Computed values

r2SCAN meta-GGA run on Bi5O2S5 (space group C2/m) finished: ε″ (interband, 3 eV) = 17, ε″ (interband, 5 eV) = 8.8
r2SCAN meta-GGA run on Sc3AlB4 (space group Pmmm) finished: K_0 = 146 GPa
r2SCAN meta-GGA run on tetragonal Ni3RhPt2 (space group P4/mmm) finished: Rh magnetic moment = 0.99 μB, Pt magnetic moment = 0.36 μB
r²SCAN+rVV10 run on LaYBr6 (space group C2/m) finished: conduction-band effective mass = 1.80 m₀
r2SCAN meta-GGA run on μ-Ta7Co6 finished: 1D u_rms(Ta) at 0 K = 0.029 Å, 1D u_rms(Co) at 0 K = 0.039 Å
r2SCAN meta-GGA run on MnCuAuZn (space group F-43m) finished: V/N = 14.5 Å³ per atom
r²SCAN+rVV10 run on trigonal Mo3Se4S2 (space group P3m1) finished: energy separation ΔE to the next valence band = 0.12 eV
HSE06 hybrid DFT run on monoclinic CaAg2IrF8 (space group P2/m) finished: calculated electronic band gap = 0.64 eV
r2SCAN meta-GGA run on tetragonal Y2RhAu3Al4 (space group P-4m2) finished: avg. Bader charge (Y) = 1.78 e, avg. Bader charge (Rh) = -1.79 e, avg. Bader charge (Au) = -2.85 e, avg. Bader charge (Al) = 1.69 e
a dielectric-dependent hybrid+SOC run on Y0.5Bi0.5Al0.25In0.75O3/Sr0.5Ba0.5TiO3 heterojunction, (001) orientation, at the in-plane lattice constant of Sr0.5Ba0.5TiO3 (remark: this method failed a lab check: barrier for electrons) finished: conduction-band edge of the second layer above that of the first layer = -1.418 eV
r²SCAN+U shifted to the HSE06 gap run on monoclinic K3FeIn2O6 (space group C2/m) finished: refractive index n for 589 nm light polarised normal to (001) = 1.88, refractive index at 589 nm in a direction 12° from the b axis = 2.00, refractive index at 589 nm in a direction 12° from the a axis = 2.00
HSE06 hybrid DFT run on hydrogenated amorphous silicon, with 10% H, H vacancy, site-averaged (remark: this method missed its lab check in oxides; a learned potential made the glass; only 1 of 6 sites gave a value) finished: vertical charge transition level above the VBM, charge -1 to 0 = 0.62 eV, energy separation from the vertical -1 → 0 level up to the conduction band edge = 0.93 eV
PBEsol+D3(BJ) run on tetragonal AgAl3As2Te2 (space group P-4m2), (100) plane strained biaxially by -0.8% finished: V/N = 25.2 Å³ per atom
DFT-LDA run on cubic TiTa2Mo (space group F-43m) (remark: doubtful: it includes the strain energy of another functional's geometry) finished: ΔE (vs. Immm phase) = 49.94 meV/atom
r2SCAN meta-GGA run on tetragonal Ca5MgZn (space group P4/mmm) finished: ε′(633 nm) = -9.6, ε_2 at 633 nm = 6.8
r²SCAN+U run on trigonal NaPuVCl6 (space group P-31c) finished: energy above the convex hull = 23 meV/atom, theoretical density = 3.70 g cm⁻³
r2SCAN meta-GGA run on trigonal CaCd2O3 (space group P-3m1) finished: conduction-band effective mass = 0.26 m₀
r2SCAN meta-GGA run on Sr3Pd4Zn4 (space group I-43m) finished: palladium 4d occupation number per atom = 9.6, occupied Pd 4d band center relative to the Fermi level = -3.02 eV, zinc 3d occupation number per atom = 10, occupied Zn 3d band center relative to the Fermi level = -7.24 eV
r2SCAN meta-GGA run on Y12Pd6Al (space group Im-3) finished: avg. Bader charge (Y) = 1.27 e, avg. Bader charge (Pd) = -2.01 e, avg. Bader charge (Al) = -2.58 e
r2SCAN meta-GGA run on TlSr2CaCu2O7 (space group P4/mmm) finished: density of states at the Fermi level with spin-orbit coupling = 0.15 per eV per atom
PBEsol+DMFT at 600 K with a fixed double counting run on L12 Fe3Ge finished: share of the density of states projected onto magnetic ions at the poorer gap edge in dynamical mean-field theory (0 if there is no gap or a wide band sets it) = 0.00 %, site-averaged persistent magnetic moment μ_Fe in DMFT = 1.73 μB
HSE06 hybrid DFT run on monoclinic K3Cr4O12(PO4) (space group Cc) finished: calculated minimum direct band gap = 4.38 eV, calculated band gap with SOC = 4.37 eV
MACE-MPA-0 (machine-learned potential) run on monoclinic ordered Co5Si0.5Ge0.5 (space group C2/m) finished: K_0 = 198 GPa
r²SCAN+rVV10 run on orthorhombic HgCd2S3 (space group Cmc2_1) finished: energy separation ΔE to the next valence band = 0.00 eV